1. ScCuZn2 (F-43m): DFT (r2SCAN) ħω_p (intraband, unscreened) 5.19 eV, lowest plasmon energy 13.69 eV, −ε_1/ε_2 at 633 nm 0.47, solar absorptance of an opaque sample 44 %, VLT (10 nm film) 41 %, ⟨ε_2^inter⟩ (800–2500 nm) 23
2. C14H15NO4 (P-1): r2SCAN+rVV10 shifted to the HSE06 gap n_∞ 1.79, ion-clamped dielectric constant 3.19, refractive index at 589 nm 1.86, static electronic birefringence 0.381, optical anisotropy Δn (589 nm) 0.487, Abbe's number 11
3. CaMnCl4 (P2/m): r2SCAN+U+rVV10 formation energy relative to the convex hull 33 meV atom⁻¹, density 2.61 g/cm^3
4. Lu2Cu2O5 (Pna21): r2SCAN and HSE06 ion-clamped dielectric constant 4.06, phonon contribution to the static permittivity 8.06, optical index n 2.01, double refraction 0.105, sub-bandgap reflectance 0.113, high-frequency polarizability α_∞ 13.5 Å³ per formula unit